First-principles data

| Compound | Space group | Case | Method | S (600 K, doping 1e+18 cm⁻³) [μV K⁻¹] | S (600 K, doping 1e+19 cm⁻³) [μV K⁻¹] | S (600 K, doping 1e+20 cm⁻³) [μV K⁻¹] | S (600 K, doping 1e+21 cm⁻³) [μV K⁻¹] |
|---|---|---|---|---|---|---|---|
| KAs4O6Br | P6/mmm | holes | HSE06+SOC | 697 | 498 | 302 | 117 |